DFT results

| formula | symmetry | theory | result |
|---|---|---|---|
| Cu2PtPd5 | I4/mmm | PET-OMat-S (machine-learned potential) | volume of the unit cell (16 atoms) 231.5 Å³ |
| Cs3Au2Br | Immm | vdW-DF3-opt1 | volume of the unit cell 537.7 Å³; number of formula units Z 2; volume per atom 44.81 Å³ |
| fluorite-type CoSi2 | Fm-3m | r2SCAN meta-GGA | volume of the unit cell 150.0 Å³; number of atoms in the cell 12 |
| Ta2Ca4O9 | P6_3/m | SevenNet-l3i5 (machine-learned potential) | volume of the unit cell 429.4 Å³; number of atoms in the cell 30; volume per atom 14.31 Å³ |